ScAlN2 (space group Pmc21)
functional: DFT-PBEsol
volume of the conventional unit cell: 93.59 Å³
number of formula units Z: 2